First-principles data

According to PBEsol+DMFT, CaFe2Si2 [No. 139] (uniaxial [001] strain of -3%, laterally clamped) has a Sommerfeld coefficient of 15.355 mJ/(mol K²). According to PBEsol+DMFT, Nb2Co4Si3 [No. 164] (using the Nb2Co4Al3 cell parameters) has a Sommerfeld coefficient of 61.083 mJ/(mol K²). According to PBEsol+DMFT, H2V2O5 [No. 12] ((001)-plane biaxial strain: +1.2%) has a Sommerfeld coefficient of 47.619 mJ/(mol K²). At the PBEsol+DMFT level, ordered Ba1.5Sr0.5NiBiO6 [No. 115] shows a Sommerfeld coefficient of 3.66 mJ/(mol K²). According to PBEsol+DMFT, Ni2Se3 [No. 167] has a Sommerfeld coefficient of 7.165 mJ/(mol K²). According to PBEsol+DMFT, TiMo2TaSi4 [Pmm2] has a Sommerfeld coefficient of 10.016 mJ/(mol K²). At the PBEsol+DMFT level, La2Ni4InSi3 [No. 115] ([100] axis strained uniaxially by -3%) shows a Sommerfeld coefficient of 17.72 mJ/(mol K²). According to PBEsol+DMFT, PdAlO2 [P63/mmc] (on the lattice of PdGaO2) has a Sommerfeld coefficient of 1.740 mJ/(mol K²). At the PBEsol+DMFT level, MgCuZn2Se4 [No. 121] ([100] axis strained uniaxially by -2%) shows a Sommerfeld coefficient of 10.384 mJ/(mol K²). According to PBEsol+DMFT, Ta3Co4Ge2Si2 [No. 71] has a Sommerfeld coefficient of 12.14 mJ/(mol K²). At the PBEsol+DMFT level, W2CoAl3 [R-3m] (-3% biaxial strain in the (0001) plane) shows a Sommerfeld coefficient of 3.282 mJ/(mol K²). According to PBEsol+DMFT, NbAlCo4 [No. 216] has a Sommerfeld coefficient of 25.446 mJ/(mol K²). According to PBEsol+DMFT, L21 TiPd2In has a Sommerfeld coefficient of 10.316 mJ/(mol K²). According to PBEsol+DMFT, Hf3Ti3CoSeS [No. 174] has a Sommerfeld coefficient of 13.959 mJ/(mol K²). According to PBEsol+DMFT, Fe6GaGe [No. 187] ((0001)-plane biaxial strain: -2%) has a Sommerfeld coefficient of 197.44 mJ/(mol K²). At the PBEsol+DMFT level, ordered MgHf0.5Zr0.5CoGa [No. 115] (using the Mg2HfZrRh2Ga2 cell parameters) shows a Sommerfeld coefficient of 17.164 mJ/(mol K²). According to PBEsol+DMFT, ordered Sr0.5Ca0.5IrFeGe2 [No. 21] has a Sommerfeld coefficient of 24.350 mJ/(mol K²). At the PBEsol+DMFT level, VPtPd6 [No. 123] shows a Sommerfeld coefficient of 27.136 mJ/(mol K²). According to PBEsol+DMFT, TiNiCo2 [No. 123] (at 2.5 GPa) has a Sommerfeld coefficient of 18.468 mJ/(mol K²). At the PBEsol+DMFT level, NbAlN [P4/nmm] shows a Sommerfeld coefficient of 2.610 mJ/(mol K²). According to PBEsol+DMFT, Ru2AgCu3 [Pm] has a Sommerfeld coefficient of 27.522 mJ/(mol K²). According to PBEsol+DMFT, Fe4Al3 [No. 139] has a Sommerfeld coefficient of 149.03 mJ/(mol K²). At the PBEsol+DMFT level, TiPt3Ag2 [No. 10] shows a Sommerfeld coefficient of 6.540 mJ/(mol K²). According to PBEsol+DMFT, InNi2Ga [P4/mmm] has a Sommerfeld coefficient of 4.580 mJ/(mol K²). According to PBEsol+DMFT, ZrVAl2 [No. 123] has a Sommerfeld coefficient of 6.956 mJ/(mol K²). At the PBEsol+DMFT level, a free-standing 2D crystal of FeCoTe4 [No. 10] (1-layer slab) shows a Sommerfeld coefficient of 43.506 mJ/(mol K²). At the PBEsol+DMFT level, L10 CoPt [No. 123] (uniaxial [110] strain of +2.4%, laterally clamped) shows a Sommerfeld coefficient of 52.46 mJ/(mol K²). According to PBEsol+DMFT, YMnC2 [No. 194] has a Sommerfeld coefficient of 42.28 mJ/(mol K²). According to PBEsol+DMFT, TiIrSi [No. 62] ([001] axis strained uniaxially by -0.5%) has a Sommerfeld coefficient of 6.738 mJ/(mol K²). At the PBEsol+DMFT level, Mo3Ir [Pm-3n] shows a Sommerfeld coefficient of 13.196 mJ/(mol K²). At the PBEsol+DMFT level, full-Heusler HfNi2Sn [Fm-3m] shows a Sommerfeld coefficient of 5.032 mJ/(mol K²). In experiments on it, the Sommerfeld coefficient is 6.36 mJ/(mol K²) (Heusler). At the PBEsol+DMFT level, a (100)-oriented surface of Zr2MoGe2 [No. 127] (10.2 Å thin film) shows a Sommerfeld coefficient of 12.875 mJ/(mol K²).